First-principles data

r2SCAN+rVV10 run on monoclinic B4P2Br4 [P21/c] finished: NN B–B separation = 1.68 angstrom, nearest-neighbour bond length d(B–Br) = 1.91 angstrom, nearest-neighbour bond length d(B–P) = 1.99 angstrom
r²SCAN run on SrMgZnSn2 [P4/nmm] finished: nearest-neighbour bond length d(Zn–Sn) = 2.62 angstrom, nearest-neighbour bond length d(Mg–Sn) = 2.91 angstrom, nearest-neighbour bond length d(Sr–Zn) = 3.56 angstrom
r²SCAN run on CaYCu4 [Imm2] finished: NN Cu–Cu separation = 2.47 angstrom, nearest-neighbour bond length d(Y–Cu) = 2.92 angstrom, nearest-neighbour bond length d(Ca–Cu) = 2.96 angstrom
r²SCAN run on SrAl2S4 [Fddd] finished: nearest-neighbour bond length d(Al–S) = 2.24 angstrom, nearest-neighbour bond length d(Sr–S) = 3.11 angstrom
r2SCAN+rVV10 run on tetragonal Cs3Sr2Br7 [I4/mmm] finished: nearest-neighbour bond length d(Sr–Br) = 2.95 angstrom, nearest-neighbour bond length d(Cs–Br) = 3.51 angstrom
r2SCAN+U run on CeInSn2Br8 [P2/m] finished: nearest-neighbour bond length d(Sn–Br) = 2.89 angstrom, nearest-neighbour bond length d(Ce–Br) = 2.93 angstrom, nearest-neighbour bond length d(In–Br) = 3.20 angstrom
r2SCAN+rVV10 run on rhombohedral La2(C3H2O6)3·6H2O [R32] finished: nearest-neighbour bond length d(H–O) = 0.97 angstrom, nearest-neighbour bond length d(C–O) = 1.25 angstrom, nearest-neighbour bond length d(La–O) = 2.48 angstrom
r²SCAN run on tetragonal Pd4Pt5In4 [I4/m] finished: nearest-neighbour bond length d(Pd–In) = 2.72 angstrom, nearest-neighbour bond length d(Pt–In) = 2.76 angstrom